{"compound": "RuPd3Ge2Si2", "space_group": "Pm, monoclinic", "method": "MACE-MPA-0 (machine-learned potential)", "cell volume V (8 atoms) [Å³]": 122.0}
{"compound": "cesium hydroxide (CsOH)", "space_group": "Cmc21, orthorhombic", "method": "PBE+D3", "cell volume V (12 atoms) [Å³]": 223.2}
{"compound": "Cu7Ni2H6Si12CO38", "space_group": "P-1", "method": "r²SCAN+U+rVV10", "cell volume V (66 atoms) [Å³]": 712.8, "volume per atom [Å³]": 10.80}
{"compound": "CaLaPS", "space_group": "R-3m, rhombohedral", "method": "r2SCAN", "cell volume V (hexagonal axes) [Å³]": 656.2, "number of formula units Z": 6}
{"compound": "Ag3Sn intermetallic", "space_group": "Pm-3m, cubic", "method": "PBE", "cell volume V [Å³]": 77.61, "number of formula units Z": 1}
{"compound": "NaSiB3", "space_group": "R-3m", "method": "r²SCAN+rVV10", "cell volume V (hexagonal axes) [Å³]": 351.9, "number of formula units Z": 6}
{"compound": "lead mercury sulfide PbHgS2", "space_group": "R-3m, rhombohedral", "method": "PET-OMAD-S (machine-learned potential)", "cell volume V (hexagonal axes) [Å³]": 273.1, "number of formula units Z": 3}
{"compound": "PmPd2Cu3", "space_group": "Imm2", "method": "r2SCAN", "cell volume V [Å³]": 192.5, "number of atoms in the cell": 12, "volume per atom [Å³]": 16.04}
{"compound": "CN6O", "space_group": "Pnma, orthorhombic", "method": "HSE06+D3(BJ)", "cell volume V (32 atoms) [Å³]": 448.1}
{"compound": "Na4SiTe4", "space_group": "P-43m, cubic", "method": "SCAN", "cell volume V [Å³]": 273.2, "number of atoms in the cell": 9}
{"compound": "Sb6Te3Se", "space_group": "Pm, monoclinic", "method": "PET-MAD-S 1.6 (machine-learned potential)", "cell volume V [Å³]": 307.5, "number of formula units Z": 1, "volume per atom [Å³]": 30.75}
{"compound": "Sc6N5", "space_group": "C2/m", "method": "MACE-MPA-0 (machine-learned potential)", "cell volume V (Z = 2) [Å³]": 278.9, "volume per atom [Å³]": 12.68}
{"compound": "barium ruthenium oxide Ba2RuO6", "space_group": "Fm-3m, cubic", "method": "PBE", "cell volume V [Å³]": 557.6, "number of atoms in the cell": 36}
{"compound": "tantalum niobium molybdenum carbide Ta2NbMoC4", "space_group": "R3m, rhombohedral", "method": "PBE", "cell volume V (hexagonal axes) [Å³]": 264.8, "number of atoms in the cell": 24}
{"compound": "yttrium ruthenium oxide Y3RuO7", "space_group": "Amm2, orthorhombic", "method": "r2SCAN", "cell volume V [Å³]": 561.0, "number of atoms in the cell": 44}
{"compound": "Fe8Co2Ga intermetallic", "space_group": "C2/m, monoclinic", "method": "r2SCAN", "cell volume V (22 atoms) [Å³]": 258.5}
{"compound": "CaNi2AlIn intermetallic", "space_group": "I-4m2, tetragonal", "method": "MACE-MPA-0 (machine-learned potential)", "cell volume V (Z = 2) [Å³]": 186.5}
{"compound": "BaGa12O19", "space_group": "P63mc", "method": "r2SCAN", "cell volume V [Å³]": 672.0, "number of atoms in the cell": 64, "volume per atom [Å³]": 10.50}
{"compound": "beta-W-type InNb3", "method": "MACE-MPA-0 (machine-learned potential)", "cell volume V [Å³]": 151.3, "number of atoms in the cell": 8}
{"compound": "ytterbium ruthenium oxide YbRu2O4", "space_group": "P2/m, monoclinic", "method": "r2SCAN", "cell volume V (14 atoms) [Å³]": 173.1}
{"compound": "mercury(I) fluoride (HgF)", "space_group": "I4/mmm, tetragonal", "method": "rVV10", "cell volume V [Å³]": 151.4, "number of atoms in the cell": 8}
{"compound": "C19H52Br", "space_group": "Pmm2", "method": "r²SCAN+rVV10", "cell volume V [Å³]": 684.7, "number of formula units Z": 1}
{"compound": "L10 CuAu", "method": "PET-OMAD-S (machine-learned potential)", "cell volume V [Å³]": 28.37, "number of atoms in the cell": 2}
{"compound": "Zr4C3O", "space_group": "Cmmm", "method": "r2SCAN", "cell volume V (Z = 2) [Å³]": 205.3}